{"compound": "Na3LiO4", "space_group": "Cm, monoclinic", "method": "AM05", "unit cell volume (16 atoms) [Å³]": 212.6}
{"compound": "Ge3Sn", "space_group": "P3m1", "method": "r²SCAN", "volume of the conventional unit cell (4 atoms) [Å³]": 103.3}
{"compound": "Rh3PtGa2", "space_group": "P-3m1, trigonal", "method": "HSE06", "unit cell volume [Å³]": 83.68, "number of atoms in the cell": 6}
{"compound": "RbTlCl4", "space_group": "I41/a, tetragonal", "method": "PBE", "cell volume [Å³]": 867.1, "number of formula units Z": 4, "volume per atom [Å³]": 36.13}
{"compound": "ZrTe5", "space_group": "Cmcm", "method": "PBE+D3(BJ)", "unit cell volume [Å³]": 764.1, "number of atoms in the cell": 24}
{"compound": "LiNiPtGa4", "space_group": "P4/mmm, tetragonal", "method": "PBE", "volume of the unit cell (7 atoms) [Å³]": 104.6}
{"compound": "Zn3Ga3Sb2AsS3", "space_group": "Cm, monoclinic", "method": "r²SCAN+D3(BJ)-ATM", "unit-cell volume [Å³]": 553.1, "number of atoms in the cell": 24}
{"compound": "In2SbAs", "space_group": "P-4m2, tetragonal", "method": "LDA", "conventional cell volume [Å³]": 245.2, "number of atoms in the cell": 8}
{"compound": "TaWSi4", "space_group": "Cmmm, orthorhombic", "method": "SevenNet-l3i5 (machine-learned potential)", "unit cell volume [Å³]": 171.0, "number of atoms in the cell": 12}
{"compound": "NaNpSe2", "space_group": "R-3m", "method": "r²SCAN+rVV10", "cell volume V (hexagonal axes) [Å³]": 319.9, "number of atoms in the cell": 12, "volume per atom [Å³]": 26.66}
{"compound": "Ti5C2N3", "space_group": "R-3m, rhombohedral", "method": "PBEsol", "unit cell volume (hexagonal axes, Z = 3) [Å³]": 285.9, "volume per atom [Å³]": 9.529}
{"compound": "Pb3C2Ge", "space_group": "Imm2, orthorhombic", "method": "PET-OMat-S (machine-learned potential)", "volume of the conventional unit cell (Z = 2) [Å³]": 279.3}
{"compound": "Nb3TaC3", "space_group": "Cmcm, orthorhombic", "method": "r²SCAN", "volume of the unit cell [Å³]": 350.2, "number of formula units Z": 4}
{"compound": "Sc2VO5", "space_group": "Cmc21", "method": "r²SCAN+rVV10", "unit cell volume (Z = 4) [Å³]": 390.7, "volume per atom [Å³]": 12.21}
{"compound": "Ag5Au6Ga", "space_group": "Cmmm, orthorhombic", "method": "r²SCAN", "unit cell volume (Z = 2) [Å³]": 414.0}
{"compound": "BeB2O4", "space_group": "R-3", "method": "r²SCAN", "unit cell volume (hexagonal axes, 126 atoms) [Å³]": 893.3}
{"compound": "Pt7Cu3", "space_group": "C2, monoclinic", "method": "PBE", "unit cell volume (Z = 2) [Å³]": 295.6}
{"compound": "ZrSi3O8", "space_group": "C2/m", "method": "PET-OMat-S (machine-learned potential)", "cell volume V (24 atoms) [Å³]": 220.1, "volume per atom [Å³]": 9.170}
{"compound": "Cd2HgSe2Te", "space_group": "Cm", "method": "vdW-DF-C09", "unit cell volume (Z = 4) [Å³]": 719.6}
{"compound": "NbSbCl", "space_group": "P3m1, trigonal", "method": "vdW-DF2", "unit cell volume (3 atoms) [Å³]": 76.61, "volume per atom [Å³]": 25.54}
{"compound": "Cd2Hg2ZnTe5", "space_group": "Imm2, orthorhombic", "method": "PBE+D3", "conventional cell volume [Å³]": 672.0, "number of atoms in the cell": 20}
{"compound": "Sr3Ti2TcO9", "space_group": "P-3m1, trigonal", "method": "r²SCAN+U", "unit cell volume [Å³]": 181.8, "number of atoms in the cell": 15}
{"compound": "Ga2Si2O7", "space_group": "P-1, triclinic", "method": "HSE06", "conventional cell volume [Å³]": 121.9, "number of atoms in the cell": 11, "volume per atom [Å³]": 11.08}
{"compound": "Zr4RuAlC2", "space_group": "P-6m2, hexagonal", "method": "PET-OMat-S (machine-learned potential)", "unit cell volume [Å³]": 132.6, "number of formula units Z": 1}
{"compound": "ZrNb7", "space_group": "P2/m", "method": "PBEsol", "unit cell volume [Å³]": 143.4, "number of formula units Z": 1}
{"compound": "Mn2PtO6", "space_group": "P42/mnm", "method": "r²SCAN", "unit cell volume [Å³]": 175.0, "number of atoms in the cell": 18, "volume per atom [Å³]": 9.720}
{"compound": "KTlGeTe2S", "space_group": "C2/m, monoclinic", "method": "r²SCAN+rVV10", "unit-cell volume (Z = 4) [Å³]": 789.6}
{"compound": "Co4PtNi", "space_group": "P6/mmm, hexagonal", "method": "EAM (force field)", "volume of the conventional unit cell (6 atoms) [Å³]": 68.83}
{"compound": "A15 trivanadium silicide", "method": "optB86b-vdW", "cell volume V (8 atoms) [Å³]": 102.2}
{"compound": "Y8Rh5C12", "space_group": "C2/m, monoclinic", "method": "r²SCAN", "unit cell volume [Å³]": 732.0, "number of atoms in the cell": 50, "volume per atom [Å³]": 14.64}
{"compound": "CdZn5S6", "space_group": "P3m1", "method": "PBE+D3(BJ)", "volume of the unit cell [Å³]": 241.3, "number of atoms in the cell": 12, "volume per atom [Å³]": 20.11}
{"compound": "LaCo2B2N", "space_group": "I4/mmm, tetragonal", "method": "r²SCAN", "volume of the conventional unit cell (12 atoms) [Å³]": 132.2, "volume per atom [Å³]": 11.02}